With AMSET (on r²SCAN's bands), we obtain for palladium phosphide sulfide (PdPS) in Pbcn a mobility of electrons in the cell of 122.8 cm²/(V s) and a mobility of holes in the cell of 11.0 cm²/(V s).
With AMSET (on r²SCAN's bands), we obtain for stannite Cu2CdSiTe4 in I-42m a mobility of electrons in the cell of 805.5 cm²/(V s) and a mobility of holes in the cell of 162.7 cm²/(V s).